DFT results

compound; space group; method; wavenumber ν̃ of the most intense IR line [cm⁻¹]; intensity of the strongest infrared line [km/mol]; ΣI_IR [km/mol]; largest ωLO among the polar modes [cm⁻¹]
orthorhombic cesium calcium iodide; -; r²SCAN+rVV10 and r²SCAN; 169; 178; 615; 204
KB3H8; P21/m; DFT (r2SCAN); 2524; 576; 2566; 2561
K2NaCuF6; Fm-3m; r²SCAN and HSE06; 509; 891; 1597; 561
Cu3Ag2F8; #12; r²SCAN and HSE06; 387; 493; 2252; 528
lead tetrafluoride; #139; r²SCAN+rVV10 and r²SCAN; 477; 720; 1230; 635
MgSrBaAs2; #36; r²SCAN+rVV10 and r²SCAN; 263; 264; 1439; 287
Li8NbO6; P-1; r²SCAN and HSE06; 538; 1860; 9424; 801
tin niobate; #160; DFT (r2SCAN); 648; 2868; 17651; 936